According to HSE06, a Ba2SrMoO6(11-1) slab in #12 (terminated by O over 2 Ba, from the bulk band edges) has a surface electron affinity of 1.42 eV.